Calculated properties

Compound	Symmetry	Functional	Result
MoO4S4W3	No. 6	optB88-vdW	unit cell volume (12 atoms) 178.7 Å³
Ra5SbSe4	No. 12	r2SCAN	unit cell volume (40 atoms) 1671 Å³
LaAlF6	Fm-3m	r2SCAN	unit cell volume 565.0 Å³; number of formula units Z 4
HfPb2S6Ti	No. 25	PBE	unit cell volume 258.9 Å³; number of atoms in the cell 10
S4Sb6Se2Te3	No. 8	rev-vdW-DF2	unit cell volume (30 atoms) 836.1 Å³; volume per atom 27.87 Å³
Hf3ZrSe8	Immm	PBE	unit cell volume 635.5 Å³; number of atoms in the cell 24
Zr2Ru	P-3m1	PBEsol	unit cell volume (Z = 2) 109.2 Å³; volume per atom 18.20 Å³
NiSi	Pmmn	SCAN	unit cell volume (4 atoms) 44.83 Å³
C22H26Br2N2O2	No. 2	r2SCAN+rVV10	unit cell volume (54 atoms) 502.2 Å³
CsLiO6Ta2	No. 225	MACE-MPA-0 (machine-learned potential)	unit cell volume 534.9 Å³; number of formula units Z 4; volume per atom 13.37 Å³
AuInSb2	No. 156	PET-OMat-S (machine-learned potential)	unit cell volume 132.3 Å³; number of atoms in the cell 4; volume per atom 33.07 Å³
Al3NP2	No. 156	PET-OMAD-S (machine-learned potential)	unit cell volume (6 atoms) 100.9 Å³; volume per atom 16.82 Å³
Be2GeP4Sn	No. 82	SOGGA11	unit cell volume 296.3 Å³; number of atoms in the cell 16; volume per atom 18.52 Å³
AsLa	No. 216	LAK	unit cell volume (Z = 4) 325.1 Å³
B2BaF2O3	No. 185	PBE	unit cell volume (16 atoms) 180.8 Å³; volume per atom 11.30 Å³
HfS8Sn2Zr	No. 6	r2SCAN+D3(BJ)	unit cell volume 275.1 Å³; number of formula units Z 1
Ag2Na3Sr9	No. 164	r2SCAN	unit cell volume (14 atoms) 696.6 Å³
Co2FeO6W	No. 1	PBE+U	unit cell volume (10 atoms) 109.6 Å³
Fe4PPt	No. 164	r2SCAN	unit cell volume (6 atoms) 74.16 Å³; volume per atom 12.36 Å³
Lu3S2Se	No. 164	HISS	unit cell volume 121.4 Å³; number of formula units Z 1
K2V3O8	P4bm	r2SCAN	unit cell volume (Z = 2) 414.4 Å³
Fe7Rh	P4/mmm	r2SCAN	unit cell volume (Z = 1) 97.52 Å³
CaP2Ta	No. 166	r2SCAN	unit cell volume (hexagonal axes) 230.7 Å³; number of atoms in the cell 12; volume per atom 19.23 Å³
ordered Ba0.5Sr0.5Cl2	No. 123	HSE06	unit cell volume 185.1 Å³; number of atoms in the cell 6